formula	symmetry	method	remark	result
amorphous Al<sub>2</sub>O<sub>3</sub>-B<sub>2</sub>O<sub>3</sub> (43 mol% B<sub>2</sub>O<sub>3</sub>, balance Al<sub>2</sub>O<sub>3</sub>)	-	r2SCAN+rVV10	a learned potential made the glass	longitudinal sound speed c<sub>L</sub> 7.01 km s⁻¹; transverse speed of sound 3.90 km s⁻¹
KNiScF6	Imma	r2SCAN+U	-	hull distance 61 meV/atom; density 2.91 g/cc